Computed values

Calculations on ScGaCr2O6 [R3] with r²SCAN+U shifted to the HSE06 gap yield a refractive index n (λ → ∞) of 2.10, a high-frequency dielectric constant of 4.39, a refractive index n (λ = 589 nm) of 2.15, a long-wavelength birefringence of 0.022, a birefringence at a wavelength of 589 nm of 0.021 and an Abbe number V_d of 31.
Calculations on CuMnZn6 [#123] with PBEsol+DMFT yield a largest screened d-shell local moment in the paramagnetic phase of 2.661 μ_B and a largest instantaneous d-shell moment m_inst of 2.953 μ_B.
Calculations on MgPdY [#189] with r2SCAN yield a superconducting energy gap of 0.40 meV, a spread in the pairing gap Δ of 28 %, a London penetration depth λ_L of 76 nm, a coherence length ξ of 98 nm, a phonon-enhanced Sommerfeld coefficient of 11 mJ/(K² mol of formula units) and an electronic density of states N(E_F) for both spin directions of 0.94 per eV per atom.
With r2SCAN, we obtain for Pd8SbSn2 [#71] a minimum Pd–Sn interatomic distance of 2.66 Å and a minimum Pd–Sb interatomic distance of 2.77 Å.